We ran PBE on CrMn$_{22}$B$_3$C$_3$ [R3m] and found that its unit cell volume (hexagonal axes, 87 atoms) is 851.7 Å³ and its volume per atom is 9.790 Å³.
We ran r2SCAN on Ta$_2$NbVO$_{10}$ [Pm] and found that its volume of the unit cell is 188.3 Å³ and its number of atoms in the cell is 14.
When AgAlSTe [Cc] is calculated with PBEsol, the unit cell volume is 397.8 Å³ and the number of formula units Z is 4.
When monoclinic Ge₃SSeTe [Cm, monoclinic] is calculated with r2SCAN (remark: doubtful: it relaxed to a cell whose proportions differ from the given one's by over 8%), the unit cell volume (Z = 2) is 294.1 Å³.